1. TlReO4 [I41/a], element: O: r2SCAN average screening contribution to the O 1s shift 1.36 eV